First-principles data

The point defect Liᵢ in monteponite (cadmium oxide) (at the allowed chemical potentials that minimize its formation energy) was studied in r2SCAN with HSE06 band edges, where its defect formation energy ΔHD,q (q = +1, EF = EV) equals -0.27 eV and its defect formation energy ΔHD,q (q = 0, EF = EV) equals 0.62 eV.
Within r2SCAN with HSE06 band edges, the point defect Znᵢ in zinc silicate phase II (at the allowed chemical potentials that minimize its formation energy) (remark: further charges may be stable) is found to have a defect formation energy ΔHD,q (q = +2, EF = EV) of -3.44 eV and a defect formation energy ΔHD,q (q = 0, EF = EV) of 4.49 eV.
Within r2SCAN with HSE06 band edges, interstitial H in CuIn2PS2 (I-4m2) (in the growth that favours it most) is found to have a defect formation energy ΔHD,q (q = +1, EF = EV) of 0.74 eV, a defect formation energy ΔHD,q (q = 0, EF = EV) of 1.70 eV and a defect formation energy ΔHD,q (q = -1, EF = EV) of 3.10 eV.
The point defect Li_Hg in Cu₂HgSnSeS₃ (Cm, monoclinic) (at the allowed chemical potentials that minimize its formation energy) was studied in r2SCAN with HSE06 band edges, where its defect formation energy ΔHD,q (q = 0, EF = EV) equals 0.56 eV and its defect formation energy ΔHD,q (q = -1, EF = EV) equals 0.61 eV.
Within r2SCAN with HSE06 band edges, the point defect Vac_Zn in BeZnSn₂As₄ (I4̄, tetragonal) (at the allowed chemical potentials that minimize its formation energy) (remark: further charges may be stable) is found to have a defect formation energy ΔHD,q (q = +2, EF = EV) of 1.63 eV, a defect formation energy ΔHD,q (q = +1, EF = EV) of 1.66 eV, a defect formation energy ΔHD,q (q = 0, EF = EV) of 1.93 eV, a defect formation energy ΔHD,q (q = -1, EF = EV) of 2.29 eV and a defect formation energy ΔHD,q (q = -2, EF = EV) of 2.51 eV.
Within r2SCAN with HSE06 band edges, the point defect Se_P in magnesium tetraphosphide (P2₁/c, monoclinic) (4e site at (0.25, 0.21, 0.75), most favorable growth conditions for the defect) is found to have a defect formation energy ΔHD,q (q = +1, EF = EV) of 0.54 eV, a defect formation energy ΔHD,q (q = 0, EF = EV) of 1.60 eV and a defect formation energy ΔHD,q (q = -1, EF = EV) of 2.88 eV.
Within r2SCAN+rVV10 with HSE06 band edges, the point defect N_S in K₂ThSeS₂ (C2/m, monoclinic) (at the allowed chemical potentials that minimize its formation energy) (remark: further charges may be stable) is found to have a defect formation energy ΔHD,q (q = +2, EF = EV) of 0.30 eV, a defect formation energy ΔHD,q (q = +1, EF = EV) of 0.93 eV and a defect formation energy ΔHD,q (q = -1, EF = EV) of 3.32 eV.
The point defect Vac_O in La₂MgNiO₆ (R3̄, rhombohedral) (at the allowed chemical potentials that minimize its formation energy) was studied in r2SCAN with HSE06 band edges (remark: further charges may be stable), where its defect formation energy ΔHD,q (q = +2, EF = EV) equals -1.63 eV, its defect formation energy ΔHD,q (q = +1, EF = EV) equals -0.59 eV and its defect formation energy ΔHD,q (q = 0, EF = EV) equals 1.63 eV.
The point defect Si_Zn in wurtzite-stannite copper zinc silicon selenide (at the allowed chemical potentials that minimize its formation energy) was studied in r2SCAN with HSE06 band edges (remark: further charges may be stable), where its defect formation energy ΔHD,q (q = +2, EF = EV) equals 0.77 eV, its defect formation energy ΔHD,q (q = +1, EF = EV) equals 1.30 eV and its defect formation energy ΔHD,q (q = 0, EF = EV) equals 2.02 eV.
The point defect Vac_P in AlGeP (P3m1, trigonal) (1c site (2/3, 1/3, 0.41), most favorable growth conditions for the defect) was studied in r2SCAN with HSE06 band edges, where its defect formation energy ΔHD,q (q = +1, EF = EV) equals 1.95 eV, its defect formation energy ΔHD,q (q = 0, EF = EV) equals 2.47 eV and its defect formation energy ΔHD,q (q = -1, EF = EV) equals 3.17 eV.
Within r2SCAN with HSE06 band edges, interstitial H in La2O2(SO4) (C2/c) (in the growth that favours it most) is found to have a defect formation energy ΔHD,q (q = +1, EF = EV) of -1.93 eV and a defect formation energy ΔHD,q (q = -1, EF = EV) of 6.71 eV.
Within r2SCAN with HSE06 band edges, the point defect Hᵢ in trirutile magnesium bismuthate (Δμ from equilibrium with the host's decomposition products) (remark: Its formation energy is below zero at every Fermi level, so either the crystal takes up this defect in bulk, or a competing phase that would limit it isn't listed) is found to have a defect formation energy ΔHD,q (q = +1, EF = EV) of -1.33 eV and a defect formation energy ΔHD,q (q = 0, EF = EV) of -0.31 eV.
The point defect La_Al in Al₇BN₈ (Cm, monoclinic) (4b position, fractional coordinates 0.34, 0.24, 0.17, optimal growth conditions for forming the defect) was studied in r2SCAN with HSE06 band edges (remark: further charges may be stable), where its defect formation energy ΔHD,q (q = +1, EF = EV) equals 2.08 eV, its defect formation energy ΔHD,q (q = 0, EF = EV) equals 3.35 eV, its defect formation energy ΔHD,q (q = -1, EF = EV) equals 7.92 eV, its defect formation energy ΔHD,q (q = -2, EF = EV) equals 12.92 eV and its defect formation energy ΔHD,q (q = -3, EF = EV) equals 18.37 eV.
The point defect Al_Ti in alpha-Y₂TiO₅ (at the allowed chemical potentials that minimize its formation energy) was studied in r2SCAN with HSE06 band edges, where its defect formation energy ΔHD,q (q = -1, EF = EV) equals 2.60 eV.
Cu on Nb's site in sulvanite Cu3NbS4 (P-43m) (in the growth that favours it most) was studied in r2SCAN with HSE06 band edges, where its defect formation energy ΔHD,q (q = -1, EF = EV) equals 2.63 eV, its defect formation energy ΔHD,q (q = -2, EF = EV) equals 4.85 eV and its defect formation energy ΔHD,q (q = -3, EF = EV) equals 7.86 eV.
The point defect F_O in scandium tantalate (Pnc2, orthorhombic) (Wyckoff 4c, x = 0.19, y = 0.21, z = 0.29, in the chemical potential limit that most favors the defect) was studied in r2SCAN with HSE06 band edges (remark: further charges may be stable), where its defect formation energy ΔHD,q (q = +1, EF = EV) equals -3.83 eV and its defect formation energy ΔHD,q (q = 0, EF = EV) equals 0.85 eV.
Within r2SCAN with HSE06 band edges, interstitial H in BaZn3Sn4O12 (Im-3) (in the growth that favours it most) is found to have a defect formation energy ΔHD,q (q = +1, EF = EV) of -1.90 eV and a defect formation energy ΔHD,q (q = 0, EF = EV) of 1.04 eV.
Within r2SCAN+rVV10 with HSE06 band edges, the point defect Vac_C in C₁₃H₈AgF₃N₂O₃S₂ (P1̄, triclinic) (Wyckoff 2i, x = 0.47, y = 0.74, z = 0.23, at equilibrium with the decomposition phases) is found to have a defect formation energy ΔHD,q (q = 0, EF = EV) of 0.57 eV and a defect formation energy ΔHD,q (q = -1, EF = EV) of 4.12 eV.
Within r2SCAN+rVV10 with HSE06 band edges, the point defect F_I in Rb₃Tl₂I₅ (C2/m, monoclinic) (4i site, fractional coordinates 0.2, 0, 0.31, growth regime where this defect forms most readily) (remark: further charges may be stable) is found to have a defect formation energy ΔHD,q (q = 0, EF = EV) of 0.71 eV.
Within r2SCAN with HSE06 band edges, the point defect Mg_Cu in Ca₃Cu₂Zn₂As₄ (P3̄m1, trigonal) (at the allowed chemical potentials that minimize its formation energy) is found to have a defect formation energy ΔHD,q (q = +1, EF = EV) of 1.44 eV and a defect formation energy ΔHD,q (q = 0, EF = EV) of 2.10 eV.
The point defect Vac_K in KCuZrS₃ (Cmcm, orthorhombic) (at the allowed chemical potentials that minimize its formation energy) was studied in r2SCAN with HSE06 band edges, where its defect formation energy ΔHD,q (q = 0, EF = EV) equals 0.46 eV and its defect formation energy ΔHD,q (q = -1, EF = EV) equals 0.47 eV.
Within r2SCAN+rVV10 with HSE06 band edges, the point defect F_Se in In₂TeSe₂ (I4₁md, tetragonal) (at the allowed chemical potentials that minimize its formation energy) is found to have a defect formation energy ΔHD,q (q = +1, EF = EV) of -0.03 eV and a defect formation energy ΔHD,q (q = -1, EF = EV) of 2.56 eV.
Within r2SCAN with HSE06 band edges, In on Cu's site in Cu2InAlS4 (I-4) (site 2c at 0 0.5 0.25, in the growth that favours it most) is found to have a defect formation energy ΔHD,q (q = +2, EF = EV) of -0.82 eV, a defect formation energy ΔHD,q (q = 0, EF = EV) of 1.91 eV, a defect formation energy ΔHD,q (q = -1, EF = EV) of 4.23 eV and a defect formation energy ΔHD,q (q = -2, EF = EV) of 6.54 eV.
The point defect Vac_Ge in ordered Sn₀.₂₅Ge₀.₇₅O₂ (Immm, orthorhombic) (2b position, fractional coordinates 0, 0.5, 0.5, optimal growth conditions for forming the defect) was studied in r2SCAN with HSE06 band edges (remark: further charges may be stable), where its defect formation energy ΔHD,q (q = +2, EF = EV) equals 6.75 eV, its defect formation energy ΔHD,q (q = +1, EF = EV) equals 6.95 eV, its defect formation energy ΔHD,q (q = 0, EF = EV) equals 8.05 eV, its defect formation energy ΔHD,q (q = -1, EF = EV) equals 9.92 eV, its defect formation energy ΔHD,q (q = -2, EF = EV) equals 11.42 eV and its defect formation energy ΔHD,q (q = -3, EF = EV) equals 13.14 eV.
Within r2SCAN+rVV10 with HSE06 band edges, the point defect Vac_In in ScInS₃ (Cmc2₁, orthorhombic) (at the allowed chemical potentials that minimize its formation energy) is found to have a defect formation energy ΔHD,q (q = +3, EF = EV) of 0.87 eV, a defect formation energy ΔHD,q (q = +2, EF = EV) of 0.97 eV, a defect formation energy ΔHD,q (q = +1, EF = EV) of 1.17 eV, a defect formation energy ΔHD,q (q = 0, EF = EV) of 2.78 eV, a defect formation energy ΔHD,q (q = -1, EF = EV) of 3.26 eV and a defect formation energy ΔHD,q (q = -2, EF = EV) of 4.90 eV.